Calculated properties

At the r²SCAN+rVV10 level, SiAsSe in Pnna shows an EFG tensor eigenvalue V_zz for As of -15.6 ×10²¹ V/m², a quadrupole asymmetry parameter for arsenic of 0.84, a magnitude of the As quadrupole coupling constant of 117 MHz, a highest-frequency As NQR line of 65.1 MHz, an EFG tensor eigenvalue V_zz for Se of -30.6 ×10²¹ V/m² and a quadrupole asymmetry parameter for selenium of 0.44.
At the DFT (r2SCAN) level, AgSn in P63/mmc shows an EFG tensor eigenvalue V_zz for Ag of -4.33 ×10²¹ V/m², a quadrupole asymmetry parameter for silver of 0.00, an EFG tensor eigenvalue V_zz for Sn of 4.45 ×10²¹ V/m² and a quadrupole asymmetry parameter for tin of 0.00.
At the DFT (r2SCAN) level, Fe3Ce4B6 in R-3m shows an EFG tensor eigenvalue V_zz for B of 0.52 ×10²¹ V/m², a quadrupole asymmetry parameter for boron of 0.11, a magnitude of the B quadrupole coupling constant of 0.514 MHz and a highest-frequency B NQR line of 0.258 MHz.
At the r²SCAN+rVV10 level, Mn2PS6 in P-31m shows an EFG tensor eigenvalue V_zz for Mn of 1.01 ×10²¹ V/m², a quadrupole asymmetry parameter for manganese of 0.00, a magnitude of the Mn quadrupole coupling constant of 8.07 MHz, a highest-frequency Mn NQR line of 2.42 MHz, an EFG tensor eigenvalue V_zz for P of 0.105 ×10²¹ V/m² and a quadrupole asymmetry parameter for phosphorus of 0.00.